Computed values

## monoclinic TeSO4 (space group #9), neutral oxygen-site vacancy (V_O) (site 1 of 4), calculated in a cell of 24 atoms
HSE06 results
remark: doubtful: a label or description may not fit the structure that was computed
average outward displacement of the defect's nearest neighbors: -0.529 angstrom

## rhombohedral CdHg3Se2Te2 (space group #160), neutral mercury-site vacancy (V_Hg) (next to 1 Se and 3 Te), calculated in a cell of 32 atoms
r²SCAN results
average outward displacement of the defect's nearest neighbors: -0.296 angstrom
max. displacement of host atoms: 0.298 angstrom

## orthorhombic TiVO4 (space group #26), neutral titanium-site vacancy (v_Ti), calculated in a cell of 24 atoms
r²SCAN results
average outward displacement of the defect's nearest neighbors: 0.239 angstrom
max. displacement of host atoms: 0.664 angstrom

## HfNb2WN2 (space group P4mm), neutral W-on-Hf antisite, 24-atom cell
r²SCAN results
average outward displacement of the defect's nearest neighbors: -0.072 angstrom
max. displacement of host atoms: 0.143 angstrom

## trigonal HgZn3S2Se2 (space group #156), neutral mercury-site vacancy (V_Hg) (next to 4 Se), calculated in a cell of 48 atoms
r²SCAN results
average outward displacement of the defect's nearest neighbors: -0.355 angstrom
max. displacement of host atoms: 0.393 angstrom

## AuAg4Ga (space group Amm2), neutral Au vacancy, 36-atom cell
r²SCAN results
average outward displacement of the defect's nearest neighbors: -0.043 angstrom
max. displacement of host atoms: 0.059 angstrom

## Na5Co2S4Br (space group I4mm), neutral Co vacancy, 36-atom cell
PBEsol results
average outward displacement of the defect's nearest neighbors: 0.255 angstrom
max. displacement of host atoms: 0.318 angstrom

## Ca3Pd4Al4 (space group I-42m), neutral Ca vacancy (site 2 of 2), 33-atom cell
r²SCAN results
average outward displacement of the defect's nearest neighbors: 0.004 angstrom
max. displacement of host atoms: 0.513 angstrom